At the LDA (VWN) level, Fe4 Sc1 Ti1 (space group F-43m, #216) (remark: doubtful) shows a total magnetic moment per formula unit of 5.79 μB.

At the PBEsol level, Ag5 Mn1 (space group Cmmm, #65) (remark: another spin order may be lower) shows a total magnetic moment per formula unit of 4.23 μB.

According to r²SCAN, strontium stannate (SrSnO3) (space group Cmcm, #63) has a total magnetic moment per formula unit of 0.00 μB.

According to r2SCAN+U, Ca7 Co3 O10 (space group P1, #1) has a total magnetic moment per formula unit of 3.0 μB.

At the HSEsol level, Al1 Se2 Tl1 (space group I-42d, #122) shows a total magnetic moment per formula unit of 0.00 μB.

According to r²SCAN, Ba1 Pt1 Sb1 (space group P-6m2, #187) has a total magnetic moment per formula unit of 0.00 μB.

At the HSE06 level, B1 K3 Se3 (space group P6_3/m, #176) shows a total magnetic moment per formula unit of 0.00 μB.

At the r²SCAN level, Al3 Be7 Co6 (space group P4/mmm, #123) shows a total magnetic moment per formula unit of 0.00 μB.

According to r2SCAN+U, molybdenum(III) oxide (Mo2O3) (space group Pbca, #61) has a total magnetic moment per formula unit of 0.00 μB.

At the r2SCAN+rVV10 level, BaMg2NiH8 (space group P-3m1) shows a total magnetic moment per formula unit of 0.00 μB.

According to rSCAN, CdRhCo2C (space group P4/mmm) (remark: another spin order may be lower) has a total magnetic moment per formula unit of 2.75 μB.

According to r²SCAN, La2 O4 S1 Ti1 (space group Imm2, #44) has a total magnetic moment per formula unit of 0.00 μB.

At the r2SCAN+U+rVV10 level, Cl3 Mo1 S1 (space group C2/c, #15) shows a total magnetic moment per formula unit of 0.00 μB.

At the r²SCAN level, Cs1 O4 Rb1 Se1 (space group P3m1, #156) shows a total magnetic moment per formula unit of 0.00 μB.

At the r2SCAN+rVV10 level, Ni1 Pd2 Se3 Te3 (space group P31m, #157) shows a total magnetic moment per formula unit of 0.00 μB.

At the r²SCAN level, Cu2 La2 O5 (space group P2/c, #13) shows a total magnetic moment per formula unit of 0.00 μB.

According to PBE0, Hf1 O8 Ti2 V1 (space group Cm, #8) (remark: another spin order may be lower) has a total magnetic moment per formula unit of 1.00 μB.

At the r²SCAN level, Ca1 Mg1 Si3 Tb3 (space group P-31m, #162) (remark: 4f moments left out) shows a total magnetic moment per formula unit of 0.84 μB.

According to r²SCAN, potassium bicarbonate (KHCO3) (space group P1, #1) has a total magnetic moment per formula unit of 0.00 μB.

At the r2SCAN+U level, O12 Ti1 V7 (space group P1, #1) shows a total magnetic moment per formula unit of 0.00 μB.

At the optB86b-vdW level, Ca1 O2 Se1 (space group P-1, #2) shows a total magnetic moment per formula unit of 0.00 μB.

At the r²SCAN level, In1 O6 Re1 Sr2 (space group P2_1/c, #14) shows a total magnetic moment per formula unit of 2.0 μB.

At the r²SCAN level, Mn1 Ni9 Pt2 (space group P4/mmm, #123) (remark: another spin order may be lower) shows a total magnetic moment per formula unit of 11.21 μB.

According to r²SCAN, Ag3 Ca1 Ga2 (space group P6/mmm, #191) has a total magnetic moment per formula unit of 0.00 μB.